First-principles data

chalcopyrite ZnSiAs2 by r2SCAN -> unit cell volume (Z = 4) 343.4 Å³
willemite-II Si3N4 (I-43d) by SevenNet-0 (machine-learned potential) -> unit cell volume (28 atoms) 272.5 Å³, volume per atom 9.733 Å³
Ba3SrCa2Mo2O12 (#115) by PBE -> unit cell volume (20 atoms) 298.8 Å³
GaIn2N3 (#44) by PBEsol -> unit cell volume (Z = 2) 168.1 Å³
pyrochlore La2Ti2O7 (Fd-3m) by r2SCAN -> unit cell volume (Z = 8) 1134 Å³, volume per atom 12.88 Å³
Fe2Pd (#164) by PBEsol -> unit cell volume 76.41 Å³, number of atoms in the cell 6, volume per atom 12.74 Å³
Ta4Mo3 (P6/mmm) by PBEsol -> unit cell volume (Z = 1) 119.7 Å³
Al2ScInN4 (R-3m) by PBEsol -> unit cell volume (hexagonal axes) 242.2 Å³, number of atoms in the cell 24
CdNi3Sn4O12 (#204) by PBE+U -> unit cell volume (40 atoms) 472.0 Å³
ScHfN2 (R-3m) by r2SCAN -> unit cell volume (hexagonal axes) 137.4 Å³, number of atoms in the cell 12
Cd9Zn2HgS12 (#8) by PBEsol -> unit cell volume 1145 Å³, number of atoms in the cell 48
NiMoP2 (#194) by MACE-MPA-0 (machine-learned potential) -> unit cell volume 106.4 Å³, number of formula units Z 2
Li3Fe2O5 (#12) by r2SCAN+U -> unit cell volume 347.6 Å³, number of formula units Z 4, volume per atom 8.690 Å³
Hf18Te17 (#99) by r2SCAN+D3 -> unit cell volume 887.2 Å³, number of formula units Z 1
Y3C2 (#164) by MS-B86bl -> unit cell volume (5 atoms) 107.2 Å³
VRuRhPt (#47) by r2SCAN+SOC -> unit cell volume 54.96 Å³, number of formula units Z 1
Pd3Pb2Sb (#36) by r2SCAN+rVV10 -> unit cell volume 507.6 Å³, number of atoms in the cell 24
Ti3Mo4 (#12) by PBE -> unit cell volume 223.5 Å³, number of atoms in the cell 14
As2Se3 (#164) by r2SCAN+rVV10 -> unit cell volume (Z = 1) 117.0 Å³, volume per atom 23.40 Å³
Sr2ZnSe2F2 (P-4m2) by mBEEF -> unit cell volume 149.4 Å³, number of formula units Z 1
cubic BaSnO3 (#221) by PBEsol -> unit cell volume 70.19 Å³, number of atoms in the cell 5
NiV2Si2 (#127) by SevenNet-0 (machine-learned potential) -> unit cell volume 126.0 Å³, number of formula units Z 2
CaAl2ZrO6 (R32) by PBE -> unit cell volume (hexagonal axes, Z = 3) 304.8 Å³
Ru2Pt (#194) by r2SCAN+SOC -> unit cell volume (6 atoms) 84.82 Å³
Ca3PbF8 (#221) by PBEsol -> unit cell volume 170.9 Å³, number of formula units Z 1, volume per atom 14.25 Å³
BaSrTiPbO6 (#216) by MACE-MPA-0 (machine-learned potential) -> unit cell volume 570.1 Å³, number of atoms in the cell 40
Ni9ZnSn2 (P4/mmm) by SevenNet-0 (machine-learned potential) -> unit cell volume 149.2 Å³, number of formula units Z 1
Ga2SSe2 (#164) by LDA -> unit cell volume 101.6 Å³, number of atoms in the cell 5
PdPtGe2 (#11) by r2SCAN -> unit cell volume 130.5 Å³, number of atoms in the cell 8
Ge9Si (#119) by r2SCAN -> unit cell volume 450.1 Å³, number of atoms in the cell 20
MgAgZn2Te4 (#40) by PBEsol -> unit cell volume 951.0 Å³, number of formula units Z 4
Rb4MgCr3Cl12 (#204) by r2SCAN+rVV10 -> unit cell volume 978.0 Å³, number of formula units Z 2